Fe3Ti2Ge2 (R3m)
functional: r²SCAN
total magnetic moment: 1.94 μB per formula unit

FeAgO3 (R-3c)
functional: r²SCAN
net magnetic moment: 4.3 μB/formula unit

Fe2Sr2OSe2F2 (I4/mmm)
functional: OFR2
remark: other calculations of this phase find no net moment
net moment per formula unit: 7.8 μB

ZrFeF7 (C2/m)
functional: r2SCAN+U+rVV10
magnetic moment per formula unit: 0.00 μB

V2MgH7 (I4mm)
functional: r²SCAN
magnetic moment: 0.00 μB/formula unit

Na2BaMnCl8 (P2/m)
functional: r2SCAN+U+rVV10
net moment: 0.00 μB/formula unit

CsTh6Al7Ge2Si9 (Amm2)
functional: r²SCAN
magnetic moment: 0.00 μB per formula unit

Ag2EuSrAs2 (P-3m1)
functional: r²SCAN
net moment: 7.00 μB/formula unit

TmNiAs (F-43m)
functional: r²SCAN
remark: another spin order may be lower
net magnetic moment: 1.92 μB/formula unit

GaNi2Pt (P4/mmm)
functional: r²SCAN
total magnetization per formula unit: 0.98 μB

LaBa4AsS4 (I4/m)
functional: r2SCAN+rVV10
magnetic moment: 0.00 μB per formula unit

PuSrO4 (R-3m)
functional: PBEsol+SOC
remark: another spin order may be lower
net moment per formula unit: 1.81 μB

Sn15AcLaBa15O48 (R3m)
functional: B3LYP
total magnetization per formula unit: 0.00 μB

Co2FeV3P6O24 (P1)
functional: r2SCAN+U
total spin moment: 5.00 μB/formula unit

CaSeO3 (P21/c)
functional: r²SCAN
net moment per formula unit: 0.00 μB

Ga3Fe13 (Amm2)
functional: r²SCAN
total magnetic moment per formula unit: 33.8 μB